r2SCAN meta-GGA gives CuPt4Y (F-43m) a volume of 17.3 Å³/atom.
r2SCAN meta-GGA predicts that stage-1 LiC6 has a colour CIELAB (L*) of 82, a colour CIELAB (a*) of -13, a colour CIELAB (b*) of 35 and a colour CIELAB (C*) of 37.